Calculated properties

At the an optimally tuned hybrid (PBE-based, with a spin-orbit correction) level, InSe3 [P1] shows a calculated direct–fundamental bandgap difference (optimally tuned hybrid functional) of 0.06 eV.